First-principles data

At the DFT-r2SCAN level, Ag4AlZn2 [Cmmm, orthorhombic] shows a permittivity at 633 nm (ε1) of -10 and a permittivity at 633 nm (ε2) of 16.

At the r²SCAN+U level, FeLa2O7Sb [Imma, orthorhombic] shows a shear modulus of 82.2 GPa, a Young's modulus of 213 GPa, a Poisson ratio of 0.29, a density of 6.36 g/cm³, a hydrostatic bulk modulus of 171 GPa and a universal anisotropy index of 0.04.